First-principles data

formula & space group & system & functional & ZT_max (n-type, T = 900 K, κph scaled from 300 K) \\
\hline
Ba₂CdAsP & Cmc2₁, #36 & - & derived from AMSET without the carriers' screening of phonons (r2SCAN's bands fitted to HSE06's, with spin-orbit coupling), and from the phonons' Boltzmann equation (r2SCAN+rVV10) & 0.48 \\
NaCu₃TiSe₄ & P4̄3m, #215 & temperature: 300 & derived from AMSET without the carriers' screening of phonons (r2SCAN's bands fitted to HSE06's, with spin-orbit coupling), and from the phonons' Boltzmann equation (r2SCAN) & 1.35 \\